Calculated properties

| Compound | Space group | Method | Result |
|---|---|---|---|
| Rh2Pt3Cu3 | Immm | r2SCAN meta-GGA | plasma frequency 3.80 eV; rms Fermi velocity 3.60 ×10⁵ m/s; resistivity times mean free path 13.7 ×10⁻¹⁶ Ω m²; lowest plasma frequency 2.50 eV; highest plasma frequency 4.33 eV; resistivity times mean free path along best axis 11.0 ×10⁻¹⁶ Ω m² |
| SrMn4S8 | R-3m | r2SCAN meta-GGA | plasma frequency 1.89 eV; rms Fermi velocity 2.64 ×10⁵ m/s; resistivity times mean free path 38.6 ×10⁻¹⁶ Ω m²; lowest plasma frequency 0.74 eV; highest plasma frequency 2.25 eV; resistivity times mean free path along best axis 27.5 ×10⁻¹⁶ Ω m² |
| LuCu6O8 | Fm-3m | r2SCAN meta-GGA | plasma frequency 0.93 eV; rms Fermi velocity 2.20 ×10⁵ m/s; resistivity times mean free path 135 ×10⁻¹⁶ Ω m²; spin polarisation of current -48 % |
| gadolinium nickelate | R-3c | r2SCAN+U | plasma frequency 2.78 eV; rms Fermi velocity 5.30 ×10⁵ m/s; resistivity times mean free path 35.4 ×10⁻¹⁶ Ω m²; lowest plasma frequency 2.73 eV; highest plasma frequency 2.88 eV; resistivity times mean free path along best axis 35.0 ×10⁻¹⁶ Ω m² |
| primitive tetragonal DyRh4B4 | - | r2SCAN meta-GGA | plasma frequency 3.75 eV; rms Fermi velocity 3.60 ×10⁵ m/s; resistivity times mean free path 13.8 ×10⁻¹⁶ Ω m²; lowest plasma frequency 3.17 eV; highest plasma frequency 4.00 eV; resistivity times mean free path along best axis 12.6 ×10⁻¹⁶ Ω m² |
| Hf5Rh6Pd | Immm | r2SCAN meta-GGA | plasma frequency 3.46 eV; rms Fermi velocity 4.17 ×10⁵ m/s; resistivity times mean free path 18.1 ×10⁻¹⁶ Ω m²; lowest plasma frequency 2.90 eV; highest plasma frequency 4.35 eV; resistivity times mean free path along best axis 11.7 ×10⁻¹⁶ Ω m² |
| Y5AlGe5 | Cmcm | r2SCAN meta-GGA | plasma frequency 2.73 eV; rms Fermi velocity 3.73 ×10⁵ m/s; resistivity times mean free path 26.0 ×10⁻¹⁶ Ω m²; lowest plasma frequency 2.46 eV; highest plasma frequency 3.13 eV; resistivity times mean free path along best axis 20.0 ×10⁻¹⁶ Ω m² |
| Sc4RuRh3 | Pmmm | r2SCAN meta-GGA | plasma frequency 4.75 eV; rms Fermi velocity 6.72 ×10⁵ m/s; resistivity times mean free path 16.1 ×10⁻¹⁶ Ω m²; lowest plasma frequency 4.63 eV; highest plasma frequency 4.87 eV; resistivity times mean free path along best axis 15.5 ×10⁻¹⁶ Ω m² |
| La6CuAs2 | P-62m | r2SCAN+rVV10 | plasma frequency 2.08 eV; rms Fermi velocity 2.30 ×10⁵ m/s; resistivity times mean free path 28.4 ×10⁻¹⁶ Ω m²; lowest plasma frequency 2.03 eV; highest plasma frequency 2.17 eV; resistivity times mean free path along best axis 25.5 ×10⁻¹⁶ Ω m² |
| Ti3Cr2Ge3 | P63/mcm | r2SCAN meta-GGA | plasma frequency 1.68 eV; rms Fermi velocity 1.27 ×10⁵ m/s; resistivity times mean free path 25.2 ×10⁻¹⁶ Ω m²; lowest plasma frequency 1.34 eV; highest plasma frequency 2.22 eV; resistivity times mean free path along best axis 15.8 ×10⁻¹⁶ Ω m² |
| Er2Os3Ga10 | P4/mbm | r2SCAN meta-GGA | plasma frequency 1.35 eV; rms Fermi velocity 2.45 ×10⁵ m/s; resistivity times mean free path 73.6 ×10⁻¹⁶ Ω m² |
| TlAgZrTeSeS | P21/m | r2SCAN+rVV10 | plasma frequency 0.25 eV; rms Fermi velocity 1.56 ×10⁵ m/s; lowest plasma frequency 0.10 eV; highest plasma frequency 0.37 eV; resistivity times mean free path along best axis 682 ×10⁻¹⁶ Ω m² |
| LaNiSn2 | Cmcm | r2SCAN meta-GGA | plasma frequency 3.95 eV; rms Fermi velocity 5.47 ×10⁵ m/s; resistivity times mean free path 18.5 ×10⁻¹⁶ Ω m²; lowest plasma frequency 3.36 eV; highest plasma frequency 4.25 eV; resistivity times mean free path along best axis 16.2 ×10⁻¹⁶ Ω m² |
| TiCu2Zn | Fm-3m | r2SCAN meta-GGA | plasma frequency 4.30 eV; rms Fermi velocity 4.89 ×10⁵ m/s; resistivity times mean free path 13.4 ×10⁻¹⁶ Ω m² |
| SrMg3Au3 | P63/m | r2SCAN meta-GGA | plasma frequency 4.05 eV; rms Fermi velocity 7.26 ×10⁵ m/s; resistivity times mean free path 23.1 ×10⁻¹⁶ Ω m²; lowest plasma frequency 2.90 eV; highest plasma frequency 5.69 eV; resistivity times mean free path along best axis 12.6 ×10⁻¹⁶ Ω m² |
| IrPd3Ge2 | Ibam | r2SCAN meta-GGA | plasma frequency 3.96 eV; rms Fermi velocity 5.19 ×10⁵ m/s; resistivity times mean free path 16.9 ×10⁻¹⁶ Ω m²; lowest plasma frequency 3.84 eV; highest plasma frequency 4.09 eV; resistivity times mean free path along best axis 16.0 ×10⁻¹⁶ Ω m² |
| Ca3ZnSi2 | Pnma | r2SCAN meta-GGA | plasma frequency 1.61 eV; rms Fermi velocity 2.87 ×10⁵ m/s; resistivity times mean free path 63.1 ×10⁻¹⁶ Ω m²; lowest plasma frequency 0.67 eV; highest plasma frequency 2.61 eV; resistivity times mean free path along best axis 27.2 ×10⁻¹⁶ Ω m² |
| La2CoPt | Amm2 | r2SCAN meta-GGA | plasma frequency 2.75 eV; rms Fermi velocity 3.47 ×10⁵ m/s; resistivity times mean free path 23.7 ×10⁻¹⁶ Ω m²; lowest plasma frequency 2.48 eV; highest plasma frequency 3.00 eV; resistivity times mean free path along best axis 21.2 ×10⁻¹⁶ Ω m² |
| Nb2PtAu | I4/mmm | r2SCAN meta-GGA | plasma frequency 6.13 eV; rms Fermi velocity 6.26 ×10⁵ m/s; resistivity times mean free path 8.81 ×10⁻¹⁶ Ω m²; lowest plasma frequency 5.73 eV; highest plasma frequency 6.33 eV; resistivity times mean free path along best axis 7.90 ×10⁻¹⁶ Ω m² |
| Nb4GeC2Sb | P-6m2 | r2SCAN meta-GGA | plasma frequency 4.69 eV; rms Fermi velocity 4.67 ×10⁵ m/s; resistivity times mean free path 12.5 ×10⁻¹⁶ Ω m²; lowest plasma frequency 4.52 eV; highest plasma frequency 5.00 eV; resistivity times mean free path along best axis 11.8 ×10⁻¹⁶ Ω m² |
| Na2PdP | Cmcm | r2SCAN meta-GGA | plasma frequency 2.67 eV; rms Fermi velocity 3.24 ×10⁵ m/s; resistivity times mean free path 25.6 ×10⁻¹⁶ Ω m²; lowest plasma frequency 1.19 eV; highest plasma frequency 3.64 eV; resistivity times mean free path along best axis 15.7 ×10⁻¹⁶ Ω m² |
| Y3Te2Se | C2/m | r2SCAN+rVV10 | plasma frequency 2.76 eV; rms Fermi velocity 4.55 ×10⁵ m/s; resistivity times mean free path 32.2 ×10⁻¹⁶ Ω m²; lowest plasma frequency 1.93 eV; highest plasma frequency 3.26 eV; resistivity times mean free path along best axis 24.2 ×10⁻¹⁶ Ω m² |
| Y4GaAlO | Cmcm | r2SCAN meta-GGA | plasma frequency 1.47 eV; rms Fermi velocity 2.71 ×10⁵ m/s; resistivity times mean free path 67.2 ×10⁻¹⁶ Ω m²; lowest plasma frequency 1.29 eV; highest plasma frequency 1.75 eV; resistivity times mean free path along best axis 50.6 ×10⁻¹⁶ Ω m² |
| Sr2Pt4Zn3Ge | P-4m2 | r2SCAN meta-GGA | plasma frequency 4.43 eV; rms Fermi velocity 6.03 ×10⁵ m/s; resistivity times mean free path 16.1 ×10⁻¹⁶ Ω m²; lowest plasma frequency 2.74 eV; highest plasma frequency 5.07 eV; resistivity times mean free path along best axis 12.5 ×10⁻¹⁶ Ω m² |